Calculations on tetragonal Sc2Mg3Os in P4/mmm with r²SCAN yield a net moment per formula unit of 0.00 μB.
With GGA-PBEsol, we obtain for spinel CuCrTiS4 in Imma (remark: other calculations of this phase find no net moment) a total spin moment of 2.90 μB per formula unit.
Calculations on trigonal CrFeSeTe in P3m1 with GGA-PBEsol (remark: another spin order may be lower) yield a magnetic moment of 4.00 μB/formula unit.
With r2SCAN+rVV10, we obtain for orthorhombic Fe2BrF5 in Cmmm a total magnetization per formula unit of 0.00 μB.
Calculations on Pa3C2As in P63/mmc with r²SCAN yield a magnetic moment of 0.00 μB/formula unit.
With r²SCAN, we obtain for tetragonal CsRh3O6 in P41 (remark: the magnetic order is undecided) a total magnetic moment per formula unit of 1.19 μB.
With r²SCAN, we obtain for tetragonal MnCoIr2 in I4/mmm a total spin moment of 0.07 μB per formula unit.
Calculations on RbKBi2O6 in P4/mmm with r²SCAN yield a total spin moment per formula unit of 0.00 μB.
With HSE06+D3, we obtain for rhombohedral Bi2Te2S in R-3m a magnetic moment per formula unit of 0.00 μB.
With r²SCAN, we obtain for monoclinic ZrWO4 in C2/c a net moment per formula unit of 0.00 μB.
With r²SCAN, we obtain for trigonal CoRu3 in P-3m1 (remark: the magnetic order is undecided) a total spin moment of 1.70 μB/formula unit.
With r²SCAN, we obtain for tetragonal Ca2LaPb in P4/mmm a magnetic moment of 0.45 μB/formula unit.
Calculations on trigonal Na2BaSe2 in P-3m1 with r2SCAN+rVV10 yield a magnetic moment per formula unit of 0.00 μB.
Calculations on Fe5Rh in P4/mmm with r²SCAN yield a total magnetic moment of 14.89 μB per formula unit.
With r2SCAN+rVV10, we obtain for KVO3 in Pbcm a magnetic moment of 0.00 μB per formula unit.
With r²SCAN, we obtain for orthorhombic Cs2Na3TlO4 in Ibam a total magnetization per formula unit of 0.00 μB.
Calculations on PrTaTe in P4/nmm with HSE03 (remark: another spin order may be lower) yield a total spin moment of 2.02 μB per formula unit.
Calculations on cubic VMnFeIn in F-43m with WC (remark: doubtful; another spin order may be lower) yield a magnetic moment of 0.95 μB/formula unit.
Calculations on trigonal Cr3Al2Ge in P-3m1 with r²SCAN yield a total spin moment of 0.00 μB per formula unit.
With r2SCAN+U, we obtain for monoclinic LaTi3O7 in P21/m a magnetic moment of 0.00 μB/formula unit.
With r²SCAN, we obtain for RuIrGa2 in P4/mmm a magnetic moment of 0.00 μB per formula unit.
Calculations on tetragonal WRuNi2Ge2 in P4mm with r²SCAN (remark: another spin order may be lower) yield a magnetic moment of 1.54 μB per formula unit.
Calculations on triclinic K2Pu3O8(TeO3)2 in P-1 with r2SCAN+U yield a net moment of 6.00 μB/formula unit.
Calculations on hexagonal Zr3Si5 in P-62m with r²SCAN yield a magnetic moment of 0.00 μB per formula unit.
With r²SCAN, we obtain for monoclinic NbCoNi6 in C2/m a magnetic moment per formula unit of 3.89 μB.
Calculations on orthorhombic Mn3CdZn2 in Cmmm with GGA-PBEsol (remark: another spin order may be lower) yield a total spin moment of 8.94 μB per formula unit.
With r2SCAN+rVV10, we obtain for hexagonal Ti8Nb in P6/mmm a total spin moment of 0.00 μB per formula unit.
With r²SCAN, we obtain for double perovskite Ca3OsO6 a net magnetic moment of 0.00 μB per formula unit.
Calculations on orthorhombic Sr3CoN3 in Cmcm with HSE06 yield a magnetic moment of 0.00 μB per formula unit.
Calculations on Mn2Mo3O8 in P63mc with PBE+D3 (remark: D3 may have made this false) yield a magnetic moment of 0.00 μB per formula unit.
With r2SCAN+rVV10, we obtain for tetragonal Sc3ZrRh4SbTe3 in P-42m a magnetic moment of 0.00 μB/formula unit.
Calculations on rhombohedral Mg2Pt3O8 in R-3m with r²SCAN yield a magnetic moment of 0.00 μB/formula unit.